Co2O4Sr [Ama2] / r²SCAN+U / unit-cell volume (28 atoms): 398.4 Å³